[HSE06 hybrid DFT] RbKAs (Pmma): max. abs. magnetic moment per As atom (within atomic spheres) = 0.16 Bohr magnetons
[HSE06 hybrid DFT] AgCrF4 (No. 65): max. abs. magnetic moment per Cr atom (within atomic spheres) = 2.40 Bohr magnetons
[HSE06 hybrid DFT] Na3TlF7 (No. 8): max. abs. magnetic moment per F atom (within atomic spheres) = 0.28 Bohr magnetons
[HSE06 hybrid DFT] Sr2TiNbO6 (No. 12): max. abs. magnetic moment per Ti atom (within atomic spheres) = 0.31 Bohr magnetons, max. abs. magnetic moment per Nb atom (within atomic spheres) = 0.22 Bohr magnetons
[HSE06 hybrid DFT] Cs3CdMn2Cl9 (No. 164): max. abs. magnetic moment per Mn atom (within atomic spheres) = 4.49 Bohr magnetons
[HSE06 hybrid DFT] RbTlAgBr6 (No. 5): max. abs. magnetic moment per Ag atom (within atomic spheres) = 0.33 Bohr magnetons, max. abs. magnetic moment per Br atom (within atomic spheres) = 0.12 Bohr magnetons
[HSE06 hybrid DFT] Na2AgF6 (No. 14): max. abs. magnetic moment per Ag atom (within atomic spheres) = 0.38 Bohr magnetons, max. abs. magnetic moment per F atom (within atomic spheres) = 0.23 Bohr magnetons
[HSE06 hybrid DFT] BaCeO2I (Cmcm): max. abs. magnetic moment per Ce atom (within atomic spheres) = 0.92 Bohr magnetons
[HSE06 hybrid DFT] MnGa2Br4Cl4 (No. 12): max. abs. magnetic moment per Mn atom (within atomic spheres) = 4.50 Bohr magnetons
[HSE06 hybrid DFT] SrOs2O8 (No. 12): max. abs. magnetic moment per Os atom (within atomic spheres) = 0.33 Bohr magnetons, max. abs. magnetic moment per O atom (within atomic spheres) = 0.11 Bohr magnetons
[HSE06 hybrid DFT] Rb2MoOF5 (No. 107): max. abs. magnetic moment per Mo atom (within atomic spheres) = 0.45 Bohr magnetons
[HSE06 hybrid DFT] C10H24Cl3CuN (No. 2): max. abs. magnetic moment per Cu atom (within atomic spheres) = 0.63 Bohr magnetons, max. abs. magnetic moment per Cl atom (within atomic spheres) = 0.13 Bohr magnetons
[HSE06 hybrid DFT] MgMnI4 (No. 166): max. abs. magnetic moment per Mn atom (within atomic spheres) = 4.63 Bohr magnetons
[HSE06 hybrid DFT] La2TiCuAs2O2 (No. 115): max. abs. magnetic moment per Ti atom (within atomic spheres) = 0.47 Bohr magnetons
[HSE06 hybrid DFT] LiMnAs2O7 (No. 1): max. abs. magnetic moment per Mn atom (within atomic spheres) = 3.32 Bohr magnetons
[HSE06 hybrid DFT] Ac3Ni2GaO9 (P-3m1): max. abs. magnetic moment per Ni atom (within atomic spheres) = 1.21 Bohr magnetons, max. abs. magnetic moment per O atom (within atomic spheres) = 0.16 Bohr magnetons